DFT results

* Cs2Au3Tl (Pmma): DFT (r2SCAN) density of states at the Fermi level with spin-orbit coupling 0.06 per eV per atom
* Mg4RhPt3 (I4/mmm): DFT (r2SCAN) density of states at the Fermi level with spin-orbit coupling 0.16 per eV per atom, cohesive energy with SOC 4.24 eV per atom
* Sr2PtZn (P2_1/m): DFT (r2SCAN) density of states at the Fermi level with spin-orbit coupling 0.56 per eV per atom
* Ni2TaGa (Fm-3m): DFT (r2SCAN) density of states at the Fermi level with spin-orbit coupling 0.49 per eV per atom
* W6Mo3Cr (P2_1/m): DFT (r2SCAN) density of states at the Fermi level with spin-orbit coupling 0.44 per eV per atom
* V3Ir5 (Amm2): DFT (r2SCAN) density of states at the Fermi level with spin-orbit coupling 0.52 per eV per atom, cohesive energy with SOC 6.28 eV per atom
* BaRh2Bi2 (I4/mmm): r2SCAN+rVV10 density of states at the Fermi level with spin-orbit coupling 1.03 per eV per atom
* Sc4SnTe4 (C2/m): r2SCAN+rVV10 density of states at the Fermi level with spin-orbit coupling 0.15 per eV per atom